- CdSn2S3 in P-3m1: SevenNet-l3i5 (machine-learned potential) volume of the conventional unit cell (Z = 1) 141.4 Å³